First-principles data

Q: What does r²SCAN+rVV10 give for HfNaKTe3 (space group C2/m)?
A: The E above hull is 5 meV atom⁻¹, the E_coh is 3.85 eV/atom, the density is 5.42 g cm⁻³ and the formation energy with SOC is -1.132 eV/atom.

Task: estimate the DFT-r2SCAN result for WGaInO6 (space group P-31c).
Answer: E above hull 42 meV atom⁻¹, E_coh 5.44 eV/atom, density 7.54 g cm⁻³ and formation energy with SOC -2.074 eV/atom

Q: What does r²SCAN+U give for RuNi2Li3O6 (space group C2/m)?
A: The E above hull is 0.0 meV atom⁻¹ and the density is 5.14 g cm⁻³.

Q: What does r²SCAN+rVV10 give for RaAm2Si2S8 (space group Cc)?
A: The E above hull is 18 meV atom⁻¹, the E_coh is 4.70 eV/atom, the density is 5.31 g cm⁻³ and the formation energy with SOC is -1.550 eV/atom.

Q: What does DFT-r2SCAN give for Cd2Na3AsO6 (space group C2/m)?
A: The E above hull is 96 meV atom⁻¹, the E_coh is 3.67 eV/atom and the density is 5.39 g cm⁻³.

Q: What does r²SCAN+rVV10 give for I-WCu2Se4?
A: The E above hull is 6 meV atom⁻¹, the E_coh is 4.29 eV/atom, the density is 6.33 g cm⁻³ and the formation energy with SOC is -0.357 eV/atom.

Q: What does r²SCAN+U give for TaZrFeO6 (space group P4_2nm)?
A: The E above hull is 41 meV atom⁻¹, the density is 6.67 g cm⁻³ and the formation energy with SOC is -2.966 eV/atom.

Q: What does DFT-r2SCAN give for Cs2Sr(N3)4 (space group Cmcm)?
A: The E above hull is 30 meV atom⁻¹, the E_coh is 4.25 eV/atom and the density is 3.18 g cm⁻³.

Task: estimate the DFT-r2SCAN result for ThAlSbO6 (space group P312).
Answer: E above hull 22 meV atom⁻¹, E_coh 6.15 eV/atom, density 7.00 g cm⁻³ and formation energy with SOC -2.915 eV/atom

Task: estimate the DFT-r2SCAN result for PdSrBaO3 (space group Imm2).
Answer: E above hull 15 meV atom⁻¹, E_coh 4.97 eV/atom and density 6.44 g cm⁻³

Task: estimate the DFT-r2SCAN result for Na3Cu3Sb2 (space group R-3m).
Answer: E above hull 46 meV atom⁻¹, E_coh 2.77 eV/atom, density 4.70 g cm⁻³ and formation energy with SOC -0.268 eV/atom

Task: estimate the r²SCAN+U result for CoFrO2 (space group Cmcm).
Answer: E above hull 17 meV atom⁻¹, density 5.58 g cm⁻³ and formation energy with SOC -1.346 eV/atom

Q: What does DFT-r2SCAN give for RhCdAgF6 (space group P4_2nm)?
A: The E above hull is 34 meV atom⁻¹, the E_coh is 3.50 eV/atom and the density is 5.52 g cm⁻³.

Q: What does DFT-r2SCAN give for Cu6PS5Br (space group R3c)?
A: The E above hull is 13 meV atom⁻¹, the E_coh is 3.63 eV/atom and the density is 4.82 g cm⁻³.
Measurements on Cu6PS5Br (F-43m) find a density of 4.68 g/cm³ (298 K).

Task: estimate the r²SCAN+rVV10 result for K2BeSiSe4 (space group Fddd).
Answer: E above hull 34 meV atom⁻¹, E_coh 3.72 eV/atom and density 3.29 g cm⁻³

Task: estimate the r²SCAN+U result for natrochalcite-type Mo2Ni2NaO10H3.
Answer: E above hull 0.0 meV atom⁻¹ and density 4.16 g cm⁻³

Task: estimate the r²SCAN+rVV10 result for C10H12Se4 (space group P2_1/c).
Answer: E above hull 331 meV atom⁻¹, E_coh 4.28 eV/atom and density 2.44 g cm⁻³

Q: What does r²SCAN+U give for U2La2O7 (space group Fd-3m)?
A: The E above hull is 10 meV atom⁻¹ and the density is 8.15 g cm⁻³.

Q: What does r²SCAN+U give for Ti7MnSr7BaO24 (space group R3m)?
A: The E above hull is 9 meV atom⁻¹ and the density is 5.30 g cm⁻³.

Q: What does DFT-r2SCAN give for Li2SiOS2 (space group Cmc21)?
A: The E above hull is 39 meV atom⁻¹, the E_coh is 4.49 eV/atom and the density is 1.98 g cm⁻³.

Q: What does r²SCAN+rVV10 give for K6AlP3 (space group P21/m)?
A: The E above hull is 0.0 meV atom⁻¹, the E_coh is 2.54 eV/atom and the density is 2.06 g cm⁻³.

Q: What does r²SCAN+rVV10 give for C20H18CdN8O10 (space group P-1)?
A: The E above hull is 275 meV atom⁻¹, the E_coh is 4.96 eV/atom and the density is 1.82 g cm⁻³.

Q: What does r²SCAN+U give for Ce2NBr3 (space group I4_1/a)?
A: The E above hull is 0.0 meV atom⁻¹ and the density is 5.38 g cm⁻³.

Q: What does DFT-r2SCAN give for Ba4Sn3O10 (space group Cmce)?
A: The E above hull is 80 meV atom⁻¹, the E_coh is 5.17 eV/atom, the density is 6.37 g cm⁻³ and the formation energy with SOC is -2.442 eV/atom.

Task: estimate the DFT-r2SCAN result for Mg2SnSiP4 (space group I-4).
Answer: E above hull 4 meV atom⁻¹, E_coh 3.58 eV/atom, density 2.89 g cm⁻³ and formation energy with SOC -0.465 eV/atom

Q: What does r²SCAN+rVV10 give for Pu3BiK4Se8 (space group R-3m)?
A: The E above hull is 0.0 meV atom⁻¹, the E_coh is 4.05 eV/atom, the density is 5.98 g cm⁻³ and the formation energy with SOC is -1.580 eV/atom.

Task: estimate the DFT-r2SCAN result for RuMgBiO6 (space group P-31c).
Answer: E above hull 80 meV atom⁻¹, E_coh 4.42 eV/atom, density 6.68 g cm⁻³ and formation energy with SOC -1.335 eV/atom

Task: estimate the r²SCAN+U+rVV10 result for N2H8VOF4 (space group Pna2_1).
Answer: E above hull 8 meV atom⁻¹ and density 2.36 g cm⁻³

Q: What does r²SCAN+rVV10 give for Tl3YPu2S6 (space group C2/m)?
A: The E above hull is 0.0 meV atom⁻¹, the E_coh is 4.70 eV/atom, the density is 7.21 g cm⁻³ and the formation energy with SOC is -1.541 eV/atom.

Q: What does r²SCAN+rVV10 give for Ba2SiP4 (space group Pnma)?
A: The E above hull is 11 meV atom⁻¹, the E_coh is 4.31 eV/atom and the density is 3.90 g cm⁻³.

Task: estimate the r²SCAN+rVV10 result for AgYSrTe2S (space group Cmcm).
Answer: E above hull 55 meV atom⁻¹, E_coh 4.49 eV/atom, density 5.75 g cm⁻³ and formation energy with SOC -1.560 eV/atom

Task: estimate the DFT-r2SCAN result for K4LaPu3O12 (space group I4/mmm).
Answer: E above hull 37 meV atom⁻¹, E_coh 5.29 eV/atom, density 6.25 g cm⁻³ and formation energy with SOC -2.797 eV/atom